- cubic MgAl₂O₄(111) on orthorhombic LaFeO₃(110), fit 3: r²SCAN+rVV10 work of separation W_sep 2.96 J m⁻², closest atomic contact across the interface 1.77 Å, interface dipole -0.119 eV
- CdTi₅B₈ in P-6m2, No. 187: r2SCAN heat of formation -1.0 eV per atom
- CdHgSSe in P2221: Stillinger-Weber (force field) energy relative to the Pmm2 ordering 0.067 meV atom⁻¹
- Y8CuTe4Se3 in R-3m: r²SCAN+rVV10 real part of the dielectric constant at a wavelength of 633 nm -0.26, ε″(633 nm) 5.3
- InNa₃S₃ (001) in C2/c, No. 15: r2SCAN γ_surf 0.3 J m⁻²
- Tb2S3 in Pnma, interstitial H, in the growth that favours it most: r²SCAN with HSE06 band edges formation energy with the Fermi level at midgap 0.75 eV
- AgLaSeTe in P2₁/c, No. 14: PBEsol G_H 27.04 GPa, modulus of elasticity (Hill average) 70.22 GPa, Poisson's ratio (Hill) 0.299
- PtPd₅Mg₂B in I4mm, No. 107: HSE06 theoretical band gap E_g 0.0 eV
- GaNiSi₂O₆ in R3, No. 146, ordered R3 structure with 23% unlike-atom pairs: PBEsol (remark: doubtful: the cell isn't fully relaxed) heat of formation -1.9 eV per atom
- Zr₃PbO₈ in I-42m, No. 121: r²SCAN shifted to the HSE06 gap long-wavelength refractive index 2.24, ε_∞ 5.02, refractive index at 589 nm 2.32, long-wavelength Δn 0.122, birefringence value (Δn) at λ = 589 nm 0.133, Abbe no. 22
- CrMn₂Se₆ in C2/m, No. 12: r²SCAN+rVV10 net magnetization 0.9 Bohr magnetons per atom
- monoclinic HfO2 in P21/c, O vacancy: HSE06 spin magnetic moment in the +2 charge state 0 Bohr magnetons, spin magnetic moment in the +1 charge state 1 Bohr magnetons, spin magnetic moment in the 0 charge state 0 Bohr magnetons, spin magnetic moment in the -1 charge state 1 Bohr magnetons
- GaPtPd₂ in P4/mbm, No. 127: r2SCAN Ga 4p orbital occupancy per atom 2.0, normalized first moment of the occupied Ga 4p projected density of states about E_F -4.15 eV
- Hf2TiBi2 in Cmc21: r2SCAN magnetization 0.030 T, Fermi-level spin polarization -43 %
- substitutional Ir on the Ti site at the C49-TiSi₂(131)/Si(111) interface, 1.3×10¹⁴ atoms/cm²: r2SCAN (remark: another sort of site lies lower; an idealized interface; this method failed its lab check) dopant segregation energy, C49-TiSi₂ bulk to interface -2.44 eV, ΔΦ_Bn (doped − undoped) -0.12 eV
- Th₃La₂Ge₃C (11-22) in P6₃/mcm, No. 193: r2SCAN WF 2.9 eV
- In₂Ni₄Au₃ in C2/m, No. 12, under biaxial strain of +1% in the (001) plane: vdW-DF3-opt1 density of states within about 0.2 eV of the Fermi energy 0.556 states/eV per atom
- I-42d ZnGeAs2(110) on Fd-3m La2Zr2O7(110): r²SCAN+rVV10 work of separation W_sep 0.77 J m⁻², closest atomic contact across the interface 1.85 Å, interface dipole 1.74 eV
- InCdAgS₃ in Cm, No. 8, manganese substituting for indium (Mn_In): DD-RSH-CAM ε(0/1-) − E_v 0.12 eV, E_c − ε(0/1-) 1.60 eV
- ZnPd₃Mg₂ in Cmmm, No. 65: r2SCAN zz component of the Zn electric-field-gradient tensor in its principal axis system -1.85 ×10²¹ V/m², EFG asymmetry (Zn) 0.01, absolute value of eQV_zz/h at the zinc nucleus 5.47 MHz, highest Zn NQR frequency 1.64 MHz
- HgNa₂Br₄ in Cmmm, No. 65: PBEsol m_e* 0.38 m_0
- TiLi₂F₆ in P-31m, No. 162: HSE06+BSE exciton binding energy (lowest direct state) 3.311 eV, photon energy of the first optically allowed exciton resonance 4.482 eV, 589 nm refractive index with excitonic contributions included 1.669
- Ca4AsPO in I4mm, P vacancy: r²SCAN with HSE06 band edges (remark: further charges may be stable) emission FWHM at 300 K for hole capture in charge state +1 0.40 eV
- AlNaH₄ in Cmcm, No. 63: r²SCAN shifted to the HSE06 gap absorption threshold for vertical transitions at α = 1 μm⁻¹ 6.49 eV, theoretical onset energy in excess of the band gap E_g 0.46 eV, absorption threshold for vertical transitions at α = 10 μm⁻¹ 6.66 eV, optical absorption coefficient for vertical transitions at a wavelength of 589 nm 0.00 per μm, maximum theoretical PV efficiency for a 0.5-micrometer-thick absorber (direct absorption only) 0.0 %